Computed values

Crystal & Symmetry & Theory & Result \\
\hline
Se3S5 & P1 & PBEsol+D3(BJ) & unit cell volume 180.1 Å³; number of atoms in the cell 8 \\
YPdAu$_{4}$ & F$\bar{4}$3m & DFT (PBEsol) & unit cell volume (Z = 4) 445.9 Å³ \\
BaSb$_{2}$S$_{4}$ & Cmcm & r²SCAN+rVV10 & unit cell volume 719.0 Å³; number of atoms in the cell 28 \\
MgPb3S4 & C2/m & r2SCAN meta-GGA & unit cell volume 392.3 Å³; number of atoms in the cell 16 \\